orthorhombic Hf₃N₅Ru₂ [Immm] by SevenNet-l3i5 (machine-learned potential) => volume of the conventional unit cell (20 atoms) 225.2 Å³
monoclinic HfO₈Ti₂V [Cm] by PET-OMat-S+D3(BJ) (machine-learned potential) => volume of the conventional unit cell (Z = 2) 304.6 Å³
orthorhombic MnO₄W [Cmmm] by DFT-r2SCAN => unit cell volume 134.2 Å³, number of atoms in the cell 12
cubic N₄TiZr₃ [Pm3̄m] by DFT-PBEsol => unit cell volume 90.33 Å³, number of formula units Z 1
monoclinic S₃SeTi₂ [Pm] by rVV10 => cell volume V 122.1 Å³, number of formula units Z 1
Rh3PdAl4 [P4/mmm] by DFT-r2SCAN => unit cell volume (8 atoms) 107.8 Å³, volume per atom 13.48 Å³
rhombohedral GaN₂Y [R3̄m] by PW91 => cell volume (hexagonal axes, 12 atoms) 148.0 Å³, volume per atom 12.33 Å³
orthorhombic AlGa₃NP₃ [Amm2] by DFT-PBEsol => cell volume V (16 atoms) 280.3 Å³
orthorhombic CuFe₅Pt₆ [Cmmm] by DFT-r2SCAN => volume of the conventional unit cell 333.6 Å³, number of atoms in the cell 24
Ni8CrGe7Te8O48 [P312] by r2SCAN+U => cell volume 762.5 Å³, number of atoms in the cell 72, volume per atom 10.59 Å³
FeCu2Ga4 [I4/mmm] by PET-OMat-S (machine-learned potential) => unit cell volume (14 atoms) 202.2 Å³
tetragonal AlGaLiZn₂ [I4̄m2] by PET-MAD-S 1.6 (machine-learned potential) => unit cell volume 172.3 Å³, number of atoms in the cell 10, volume per atom 17.23 Å³
cubic InIr₇ [Fm3̄m] by DFT-HSE06 => cell volume V (32 atoms) 465.3 Å³, volume per atom 14.54 Å³
tetragonal Sb₂SeSr₄ [I4/mmm] by DFT (LDA) => cell volume V 508.6 Å³, number of atoms in the cell 14
orthorhombic IrNiPtRu [Pmmm] by vdW-DF-cx => cell volume 53.65 Å³, number of formula units Z 1
chalcopyrite MgSiAs2 [I-42d] by SevenNet-0 (machine-learned potential) => cell volume V (16 atoms) 386.2 Å³
BaMg4Si3 [P4/mmm] by DFT-PBEsol => volume of the conventional unit cell (Z = 1) 179.6 Å³, volume per atom 22.45 Å³
monoclinic KNO₅Zr [C2/c] by SevenNet-l3i5 (machine-learned potential) => unit-cell volume (32 atoms) 409.7 Å³, volume per atom 12.80 Å³
C15b Ni₅Zr by RPBE => cell volume (24 atoms) 309.4 Å³
Cs2Mn3TiF12 [R-3m] by PBE+U => volume of the conventional unit cell (hexagonal axes) 986.6 Å³, number of atoms in the cell 54, volume per atom 18.27 Å³
monoclinic O₄RbRhSn [P2₁/m] by DFT-r2SCAN => cell volume V 223.7 Å³, number of formula units Z 2
γ′-Ni₃Ti by rSCAN => cell volume (4 atoms) 45.42 Å³, volume per atom 11.35 Å³
monoclinic Ge₃Pt₈SiZn₄ [Cm] by DFT-r2SCAN => conventional cell volume 530.4 Å³, number of formula units Z 2
trigonal Ga₄SSe₂Te [P3m1] by PET-MAD-S 1.6+D3(BJ) (machine-learned potential) => unit cell volume 199.3 Å³, number of formula units Z 1
tetragonal AsTa₃W₆ [P4/mmm] by DFT-r2SCAN => volume of the conventional unit cell (10 atoms) 163.7 Å³, volume per atom 16.37 Å³
Ag3Cu4 [Fmmm] by MACE-MPA-0 (machine-learned potential) => cell volume V (28 atoms) 410.2 Å³
alpha-cesium lead triiodide by DFT-PBE => unit-cell volume 267.2 Å³, number of atoms in the cell 5
monoclinic Ga₃N₈Sc₂Y₃ [Cm] by DFT-PBEsol => unit cell volume 399.7 Å³, number of formula units Z 2
Mo3W3CoIr [R3] by PET-OMat-S (machine-learned potential) => volume of the unit cell (hexagonal axes, 24 atoms) 365.3 Å³, volume per atom 15.22 Å³
wurtzite indium(III) phosphide [P6₃mc] by HSE06+D3 => cell volume (4 atoms) 99.08 Å³
BaSrSn2N4 [I-4] by PBEsol+D3(BJ)-ATM => unit cell volume 271.2 Å³, number of formula units Z 2
orthorhombic Au₂Zn [Cmc2₁] by DFT-r2SCAN => unit-cell volume 202.2 Å³, number of formula units Z 4